Calculated properties

compound; symmetry; case; functional; result
SnFeNbLi; F4̄3m, No. 216; (110) face, 6.5 Å thick film; r2SCAN+rVV10; largest spin moment on one atom 2.433 μB
PbPdCa; P6̄2m, No. 189; -; PBEsol+SOC; "resistivity at 300 K (a) 43 μΩ cm; resistivity at 300 K (c) 46 μΩ cm"
TiIn₃Sc₃S₈; R3̄m, No. 166; -; r2SCAN meta-GGA; "reflectance (450 nm) 33 %; reflectance (550 nm) 29 %; reflectance (633 nm) 33 %; reflectance (650 nm) 33 %"
Y₃PS₂; P3̄m1, No. 164; -; r2SCAN meta-GGA; theoretical band gap 0.00 eV
K (100)/Ba₂PdF₆ (100) junction; -; -; r2SCAN+rVV10; "shortest distance across 2.33 Å; interface dipole -2.87 eV"
Rh₂Fe₂Ba₂SbAs₃; C2, No. 5; -; MS-B86bl; volume 21.5 Å³/atom
Ga₆Zr₂Sc; P6/mmm, No. 191; -; r2SCAN meta-GGA; bulk modulus 106 GPa
Zn₂Sc₃Y₃N₂; R3̄m, No. 166; (1,1) superlattice; HSE06 hybrid DFT; density of states within about 0.4 eV of the Fermi level 0.556 states/eV per atom